formula; space group; case; theory; remark; result
rhombohedral Lu₂ZnTiO₆; R-3; -; r2SCAN; -; volume 11.6 Å³/atom
tetragonal Y₃Ni₂B₂N₃; I4/mmm; -; r2SCAN; -; "absorption of a small sphere in water (400 to 700 nm) 16 μm²/μm³; absorption of a small sphere in water (700 to 1350 nm) 14 μm²/μm³"
tetragonal Mg₂NiAg; P4/mmm; -; r2SCAN; -; "quadrupole coupling size (Ni) 3.67 MHz; highest NQR line (Ni) 1.84 MHz"
I-42d ZnGeAs2(110) on F-43m BeTe(110); -; -; HSE06; not checked against measurements; "valence offset (film less substrate) 0.28 eV; conduction offset (film less substrate) -1.05 eV"
Ti4CO5; C2/m; wavelength: 633, thickness: 10; PBEsol; -; "mean absorption of a small sphere in water from 400 to 700 nm 11.4 μm² per μm³; mean absorption of a small sphere in water from 700 to 1350 nm 14.9 μm² per μm³; mean ε2 of the transitions between bands from 800 to 2500 nm 9.4"
cubic PdIn₆Ga₂O₈; Fm-3m; electrons in the conduction band; HSE06+SOC; -; "Seebeck coefficient at 600 K (doping 1e+18 per cm³) -382 μV/K; Seebeck coefficient at 600 K (doping 1e+19 per cm³) -194 μV/K; Seebeck coefficient at 600 K (doping 1e+20 per cm³) -67 μV/K"
tetragonal AgZnSn; I4/mmm; -; r2SCAN; -; states at the Fermi level 0.26 per eV per atom
orthorhombic BaSb₂Xe₅F₂₂; Fmmm; -; r2SCAN; -; electron effective mass 1.60 m_e